DFT results

r2SCAN+rVV10 gives two-layer PdTeSe a normal stiffness of 144 GPa/nm, a shear-mode force constant per unit area of 49.7 GPa/nm and a vertical distance between the layers' facing surface atoms of 2.39 angstrom.